Within PBEsol0+SOC, M-fergusonite lutetium niobate is found to have a cell volume V of 276.8 Å³, a number of atoms in the cell of 24 and a volume per atom of 11.53 Å³.
Within PBE, TiZrC2 (P4/mmm) is found to have a unit cell volume of 46.90 Å³ and a number of formula units Z of 1.